DFT results

Formula	Space group	Method	Result
Ir$_{2}$NiTa	No. 123	r2SCAN	volume of the conventional unit cell 111.8 Å³; number of formula units Z 2
Mo$_{9}$Si$_{7}$	No. 121	r2SCAN	volume of the conventional unit cell 448.6 Å³; number of atoms in the cell 32
Ni$_{3}$Ti$_{2}$Si	No. 194	r2SCAN	volume of the conventional unit cell 148.6 Å³; number of formula units Z 2; volume per atom 12.38 Å³
Bi$_{4}$Ni$_{2}$Mg	No. 63	r²SCAN+rVV10	volume of the conventional unit cell 670.6 Å³; number of formula units Z 4
Hg3Zn3Se4Te2	Cm	Stillinger-Weber (force field)	volume of the conventional unit cell 653.5 Å³; number of atoms in the cell 24; volume per atom 27.23 Å³
GaInZn$_{4}$O$_{7}$	No. 194	PET-OMat-S (machine-learned potential)	volume of the conventional unit cell 320.4 Å³; number of atoms in the cell 26
Al4NPAs2	P-4m2	PET-OMAD-S (machine-learned potential)	volume of the conventional unit cell (Z = 1) 147.0 Å³
Ag$_{2}$Li	No. 191	PBE	volume of the conventional unit cell (Z = 1) 54.12 Å³; volume per atom 18.04 Å³
Nb$_{3}$InCa$_{2}$O$_{10}$	No. 11	r2SCAN	volume of the conventional unit cell (Z = 4) 900.5 Å³
ordered Sn$_{0.2}$Si$_{0.3}$Ge$_{0.5}$	No. 156	PBE	volume of the conventional unit cell 250.3 Å³; number of atoms in the cell 10
Ir$_{2}$RuSi$_{2}$	No. 164	MACE-MPA-0 (machine-learned potential)	volume of the conventional unit cell (Z = 1) 72.05 Å³; volume per atom 14.41 Å³
NbAgP$_{2}$	No. 166	PBEsol	volume of the conventional unit cell (hexagonal axes) 197.0 Å³; number of formula units Z 3
ordered Zr$_{2.5}$Ti$_{0.5}$O$_{4}$	No. 65	r2SCAN	volume of the conventional unit cell 337.1 Å³; number of atoms in the cell 28
Rh$_{2}$TaMg	No. 225	MACE-MPA-0 (machine-learned potential)	volume of the conventional unit cell 248.0 Å³; number of atoms in the cell 16
ZnRh$_{3}$Sm$_{2}$	No. 166	r2SCAN	volume of the conventional unit cell (hexagonal axes) 324.4 Å³; number of atoms in the cell 18
InSbSe	No. 6	rev-vdW-DF2	volume of the conventional unit cell (6 atoms) 201.4 Å³
NpBN	No. 63	r2SCAN	volume of the conventional unit cell 147.1 Å³; number of formula units Z 4; volume per atom 12.26 Å³
CoMo$_{2}$	No. 140	SevenNet-0 (machine-learned potential)	volume of the conventional unit cell 170.5 Å³; number of formula units Z 4; volume per atom 14.21 Å³
GaAuTi$_{2}$	No. 139	r2SCAN	volume of the conventional unit cell 130.2 Å³; number of atoms in the cell 8
Ca2SbPO6	Fm-3m	r2SCAN	volume of the conventional unit cell 472.9 Å³; number of formula units Z 4; volume per atom 11.82 Å³
SnCd$_{7}$	No. 225	HSE06	volume of the conventional unit cell 740.1 Å³; number of formula units Z 4
Nb$_{2}$TaGe$_{6}$	No. 21	r2SCAN	volume of the conventional unit cell 290.1 Å³; number of formula units Z 2
TaTiVC$_{3}$	No. 107	PBE	volume of the conventional unit cell (Z = 2) 122.2 Å³
antiperovskite ZnCo$_{3}$N	-	PET-OMat-S (machine-learned potential)	volume of the conventional unit cell (Z = 1) 52.49 Å³
ScSbS$_{3}$	No. 62	r2SCAN	volume of the conventional unit cell (Z = 4) 445.0 Å³
Mg$_{2}$PI	No. 160	PBE+D3(BJ)	volume of the conventional unit cell (hexagonal axes) 348.5 Å³; number of atoms in the cell 12; volume per atom 29.04 Å³
Bi$_{2}$Ge$_{2}$O$_{7}$	No. 2	r2SCAN	volume of the conventional unit cell (Z = 1) 161.7 Å³; volume per atom 14.70 Å³
Ga$_{4}$InPAs$_{4}$	No. 160	PET-OMAD-S+D3(BJ) (machine-learned potential)	volume of the conventional unit cell (hexagonal axes) 675.7 Å³; number of formula units Z 3
Li$_{3}$Co$_{2}$Hf$_{3}$	No. 189	PBEsol	volume of the conventional unit cell (Z = 1) 130.4 Å³
Nb$_{2}$Se$_{3}$	No. 11	PET-MAD-S 1.6 (machine-learned potential)	volume of the conventional unit cell (Z = 2) 208.8 Å³
LaBiB$_{2}$O$_{6}$	No. 1	r2SCAN	volume of the conventional unit cell (Z = 1) 130.3 Å³
CdCaCl$_{4}$	No. 12	PBE+D3(BJ)	volume of the conventional unit cell 312.1 Å³; number of atoms in the cell 12